{"compound": "BaMnPtO6", "space_group": "No. 149", "system": "calculated at 600 K", "method": "r2SCAN", "lattice thermal conductivity along the a axis within a single 100 nm grain [W/mK]": 3.2, "intragranular κ_lat along the b axis (grain size 100 nm) [W/mK]": 3.2, "lattice thermal conductivity along the c axis within a single 100 nm grain [W/mK]": 1.3}
{"compound": "CrV2S6", "space_group": "No. 13", "system": "calculated at 300 K", "method": "r2SCAN+rVV10", "lattice thermal conductivity along the a axis within a single 100 nm grain [W/mK]": 1.9, "intragranular κ_lat along the b axis (grain size 100 nm) [W/mK]": 5.2, "lattice thermal conductivity along the c axis within a single 100 nm grain [W/mK]": 2.1}